DFT results

Q: What does r²SCAN give for Ce3Al in Pm-3m?
A: The colour parameter L* is 85, the CIELAB a* is -2, the b* value is 5 and the CIELAB chroma C* is 5.

Task: estimate the PET-MAD-S 1.6 (machine-learned potential) result for Be₂ZnCd₂SSe₄ in Cc, #9 (ordered, space group P1, 58% unlike pairs).
Answer: atomic volume 22 Å³ per atom

Q: What does r²SCAN with HSE06 band edges give for O-site Cl in Sr₂Zr₃O₈ in C2/m, #12 (Wyckoff position 4i (0.4, 0, 0.55), at the chemical potential limit that most favours the defect) (remark: further charges may be stable)?
A: The charge-state +1 formation energy (E_F at the VB maximum) is -3.29 eV and the charge-state 0 formation energy (E_F at the VB maximum) is 1.43 eV.

Q: What does RPBE give for the (131) face of FePt₅ in Cmmm, #65?
A: The RPBE-calculated hydrogen adsorption energy ΔE_H* is -0.35 eV.

Task: estimate the r²SCAN+rVV10 result for Ba₃RhZn in Pmmn, #59.
Answer: bare plasma frequency ω_pl 2.07 eV, v_F,rms 2.37 ×10⁵ m/s, ρλ 30.8 ×10⁻¹⁶ Ω m², minimum unscreened plasma frequency 1.77 eV, max. plasma freq. 2.38 eV and ρλ product along the best axis 28.1 ×10⁻¹⁶ Ω m²

Q: What does r²SCAN give for Na3RuO4 in C2/m?
A: The F_vib including zero-point energy at 50 K is 60 meV per atom, the F_vib including zero-point energy at 100 K is 59 meV per atom, the F_vib including zero-point energy at 200 K is 50 meV per atom, the F_vib including zero-point energy at 298 K is 33 meV per atom, the F_vib including zero-point energy at 600 K is -56 meV per atom and the F_vib including zero-point energy at 1000 K is -231 meV per atom.

Q: What does r²SCAN+U give for MgGaVO4 in P4122 (at 600 K)?
A: The phonon frequency at 50% of cumulative κ_lat (grain size 100 nm) is 111 1/cm and the phonon frequency at 90% of cumulative κ_lat (grain size 100 nm) is 252 1/cm.

Q: What does r²SCAN+rVV10 with HSE06 band edges give for a Cu monovacancy in CuP₂Se in Pbca, #61 (in the growth environment that most promotes this defect)?
A: The charge-state 0 formation energy (E_F at the VB maximum) is 0.92 eV and the charge-state -1 formation energy (E_F at the VB maximum) is 0.98 eV.

Q: What does r²SCAN give for Sc₂ZrPt₃ in Cmmm, #65?
A: The zz component of the Sc electric-field-gradient tensor in its principal axis system is 0.37 ×10²¹ V/m², the quadrupole asymmetry parameter for scandium is 0.64, the modulus of the scandium nuclear quadrupole coupling e²Qq/h is 1.99 MHz, the highest NQR transition frequency for Sc is 0.409 MHz, the zz component of the Zr electric-field-gradient tensor in its principal axis system is -1.13 ×10²¹ V/m² and the quadrupole asymmetry parameter for zirconium is 0.93.

Q: What does r²SCAN give for Ba₆Ag₃O in Cmc2₁, #36?
A: The zz component of the O electric-field-gradient tensor in its principal axis system is 0.30 ×10²¹ V/m², the quadrupole asymmetry parameter for oxygen is 0.40, the modulus of the oxygen nuclear quadrupole coupling e²Qq/h is 0.184 MHz and the highest NQR transition frequency for O is 0.054 MHz.

Q: What does PBEsol+DMFT give for N-site O in Co₃CdN in Pm3̄m, #221 (1 in every 7 substituted)?
A: The largest paramagnetic-state d-shell local moment at long times is 0.926 μB and the highest instantaneous on-site magnetic moment of the d electrons is 1.573 μB.

Task: estimate the HSE06 + spin-orbit coupling result for free holes in half-Heusler TaRhSn.
Answer: thermoelectric power at 600 K and a carrier density of 1e+18 cm⁻³ 762 uV/K, thermoelectric power at 600 K and a carrier density of 1e+19 cm⁻³ 565 uV/K, thermoelectric power at 600 K and a carrier density of 1e+20 cm⁻³ 374 uV/K and thermoelectric power at 600 K and a carrier density of 1e+21 cm⁻³ 211 uV/K

Task: estimate the r²SCAN+U result for NiRhF₆ in R3̄, #148 (calculated at 300 K).
Answer: phonon thermal conductivity 10 W/mK, monoisotopic lattice thermal conductivity 10 W/mK, lattice contribution to the thermal conductivity with 100 nm grains 7.3 W/mK, lattice contribution to the thermal diffusivity 3.7 mm²/s, ρc_v 2.85 MJ/(m³ K) and heat-capacity-weighted anharmonic linewidth-to-frequency ratio in percent 2.3

Task: estimate the r²SCAN+rVV10 result for cubic vanadium nitride (100) deposited on orthorhombic strontium stannate (010) (remark: this method failed a lab check: work of separation).
Answer: work of interfacial separation 2.19 J m-2

Task: estimate the r²SCAN+U result for Mn₄Nb₂O₉ in P3̄c1, #165.
Answer: total magnetic moment per atom 0.0 μ_B/atom

Q: What does r²SCAN0 give for Ga₄Al₂AsSb₅ in P3m1, #156?
A: The calculated E_gap is 1.2 eV.